First-principles data

* orthorhombic KNa2AuO2 (potassium sodium gold oxide) in Pnnm, no. 58: r2SCAN meta-GGA Pugh's ratio B/G 1.74, longitudinal elastic wave velocity (vl) 3.65 km/s, transverse wave speed cT 2.08 km/s, mean sound velocity vm 2.31 km/s, characteristic Debye temperature Θ 264 K, κ_min 0.64 W/m·K
* MgTiPtGa in F-43m: r2SCAN meta-GGA (remark: metallic, and in good metals electrons carry most of the heat) Pugh's ratio B/G 4.07, longitudinal elastic wave velocity (vl) 4.47 km/s, transverse wave speed cT 1.92 km/s, mean sound velocity vm 2.17 km/s, characteristic Debye temperature Θ 257 K, κ_min 0.73 W/m·K
* tetragonal SrMnCuGe2 (strontium manganese copper germanide) in I-4m2, no. 119: r2SCAN meta-GGA (remark: metallic, and in good metals electrons carry most of the heat) Pugh's ratio B/G 1.45, longitudinal elastic wave velocity (vl) 4.81 km/s, transverse wave speed cT 2.88 km/s, mean sound velocity vm 3.19 km/s, characteristic Debye temperature Θ 353 K, κ_min 0.81 W/m·K
* CaCoAgGe in P4/nmm: r2SCAN meta-GGA (remark: metallic, and in good metals electrons carry most of the heat) Pugh's ratio B/G 2.83, longitudinal elastic wave velocity (vl) 3.83 km/s, transverse wave speed cT 1.87 km/s, mean sound velocity vm 2.11 km/s, characteristic Debye temperature Θ 233 K, κ_min 0.58 W/m·K
* orthorhombic Ti6PdC4 (titanium palladium carbide) in Cmcm, no. 63: r2SCAN meta-GGA (remark: metallic, and in good metals electrons carry most of the heat) Pugh's ratio B/G 1.67, longitudinal elastic wave velocity (vl) 8.16 km/s, transverse wave speed cT 4.71 km/s, mean sound velocity vm 5.23 km/s, characteristic Debye temperature Θ 680 K, κ_min 1.9 W/m·K
* monoclinic Be3(AsO4)2·2H2O in C2/c, no. 15: r2SCAN meta-GGA Pugh's ratio B/G 1.39, longitudinal elastic wave velocity (vl) 5.50 km/s, transverse wave speed cT 3.33 km/s, mean sound velocity vm 3.68 km/s, characteristic Debye temperature Θ 511 K, κ_min 1.5 W/m·K
* wolframite-type GaNbO4: r2SCAN meta-GGA Pugh's ratio B/G 2.61, longitudinal elastic wave velocity (vl) 7.40 km/s, transverse wave speed cT 3.73 km/s, mean sound velocity vm 4.18 km/s, characteristic Debye temperature Θ 566 K, κ_min 1.7 W/m·K
* monoclinic VS3 (vanadium sulfide) in P21/m, no. 11: r2SCAN+rVV10 Pugh's ratio B/G 1.72, longitudinal elastic wave velocity (vl) 4.74 km/s, transverse wave speed cT 2.72 km/s, mean sound velocity vm 3.02 km/s, characteristic Debye temperature Θ 344 K, κ_min 0.83 W/m·K
* hexagonal Ti3Ni2RhGa3 intermetallic in P-62m, no. 189: r2SCAN meta-GGA (remark: metallic, and in good metals electrons carry most of the heat) Pugh's ratio B/G 2.29, longitudinal elastic wave velocity (vl) 5.90 km/s, transverse wave speed cT 3.10 km/s, mean sound velocity vm 3.46 km/s, characteristic Debye temperature Θ 428 K, κ_min 1.2 W/m·K
* orthorhombic Ba2Mg2B2TeO10 in Cmce, no. 64: r2SCAN meta-GGA Pugh's ratio B/G 2.45, longitudinal elastic wave velocity (vl) 5.84 km/s, transverse wave speed cT 3.00 km/s, mean sound velocity vm 3.36 km/s, characteristic Debye temperature Θ 434 K, κ_min 1.2 W/m·K
* orthorhombic Sc4CS in Imma, no. 74: r2SCAN meta-GGA (remark: metallic, and in good metals electrons carry most of the heat) Pugh's ratio B/G 1.69, longitudinal elastic wave velocity (vl) 6.48 km/s, transverse wave speed cT 3.73 km/s, mean sound velocity vm 4.14 km/s, characteristic Debye temperature Θ 459 K, κ_min 1.1 W/m·K
* triclinic Ca2AgIrO6 (calcium silver iridium oxide) in P1, no. 1: r2SCAN meta-GGA Pugh's ratio B/G 2.90, longitudinal elastic wave velocity (vl) 4.84 km/s, transverse wave speed cT 2.35 km/s, mean sound velocity vm 2.64 km/s, characteristic Debye temperature Θ 335 K, κ_min 0.96 W/m·K